YCuIn [P-62m], neutral Cu vacancy, site 1a at 0 0 0, Cu-rich | r2SCAN | formation energy before relaxation 0.77 eV | ΔM_net 0.0 μ_B
BeHgTe2 [I-42d, #122], Va_{Te}^×, Te-rich | r2SCAN+rVV10 (remark: ends as Hg on Te's site beside a vacancy of Hg) | formation energy before relaxation 3.98 eV | ΔM_net 0.0 μ_B
NbTlOBr4 [C2, #5], Va_{O}^×, O-rich | r2SCAN+rVV10 | formation energy before relaxation 6.06 eV | ΔM_net 2 μ_B
BiSbTe3 [R3m, #160], Va_{Te}^×, site 3a at 0 0 0.39, Te-rich | r2SCAN+rVV10 | formation energy before relaxation 1.85 eV | ΔM_net 0.0 μ_B
magnesium aluminate spinel, Va_{O}^×, O-rich | r2SCAN | formation energy before relaxation 7.33 eV | ΔM_net 0.0 μ_B
Ga2RuCa [Pnma, #62], Va_{Ca}^×, Ca-rich | r2SCAN | formation energy before relaxation 2.96 eV | ΔM_net 0.0 μ_B
CoVB3 [Cmcm, #63], Va_{V}^×, V-rich | r2SCAN | formation energy before relaxation 3.01 eV | ΔM_net 0.0 μ_B
ordered CdTe0.25Se0.75 [P-43m, #215], Va_{Se}^×, Se-rich | r2SCAN+rVV10 | formation energy before relaxation 3.72 eV | ΔM_net 0.0 μ_B
IrLaGe3 [I4mm, #107], Va_{Ir}^×, Ir-rich | r2SCAN | formation energy before relaxation 2.84 eV | ΔM_net 0.0 μ_B
zirconium silicate (ZrSiO4) [I4_1/amd, #141], Va_{O}^×, O-rich | r2SCAN | formation energy before relaxation 6.43 eV | ΔM_net 0.0 μ_B
Ir4YB4 [P4_2/n, #86], Va_{Y}^×, Y-rich | r2SCAN | formation energy before relaxation 4.74 eV | ΔM_net 0.0 μ_B
Mg2CrTaN4 [P2/m], neutral N vacancy, site 2m at 0.25 0 0.73, N-rich | r2SCAN | formation energy before relaxation 3.28 eV